- Ba2Mn2TiSi2O9(PO4) in P-1, No. 2: r²SCAN+U unit cell volume 558.6 Å³, number of atoms in the cell 42
- Hf2ZrMoSi2 in Fmm2, No. 42: PET-OMAD-S (machine-learned potential) unit cell volume (24 atoms) 412.8 Å³
- Ac2Ti3O9 in I4/mcm, No. 140: r2SCAN meta-GGA unit-cell volume (Z = 4) 733.6 Å³
- InGaPAs in Pmn2_1, No. 31: MS1 volume of the conventional unit cell (8 atoms) 195.1 Å³
- Li2TaAsO6 in R3, No. 146: DFT (PBEsol) unit cell volume (hexagonal axes) 287.4 Å³, number of formula units Z 3
- vysotskite (PdS) in P42/m: SevenNet-l3i5 (machine-learned potential) cell volume 284.7 Å³, number of atoms in the cell 16
- SnZr3Ge4 in P-43m, No. 215: r2SCAN meta-GGA conventional cell volume 233.7 Å³, number of atoms in the cell 8
- Mo2PtCo in Pmm2: r2SCAN meta-GGA volume of the unit cell 56.03 Å³, number of atoms in the cell 4
- Ta2Te in P4/mmm, No. 123: r²SCAN+D4 unit cell volume 262.2 Å³, number of formula units Z 4, volume per atom 21.85 Å³
- RbHfBr3 in P6_3/mmc, No. 194: DFT (PBEsol) cell volume 301.6 Å³, number of formula units Z 2
- CdZnTe2 in P3m1, No. 156: Stillinger-Weber (force field) unit cell volume (4 atoms) 124.1 Å³
- Rb5EuMo4O16 in P2/m, No. 10: r2SCAN meta-GGA cell volume V 467.5 Å³, number of formula units Z 1
- Tl2AlF5 in I4mm: r²SCAN+rVV10 unit cell volume 291.1 Å³, number of atoms in the cell 16
- Cu3S2Se in R3m, No. 160: r²SCAN+SOC volume of the conventional unit cell (hexagonal axes) 326.7 Å³, number of atoms in the cell 18
- Pb2SSe in P3m1, No. 156: PET-MAD-S 1.6 (machine-learned potential) cell volume (4 atoms) 114.3 Å³, volume per atom 28.59 Å³
- Tl2CrO4 in Pnma: r²SCAN+rVV10 unit cell volume (Z = 4) 482.2 Å³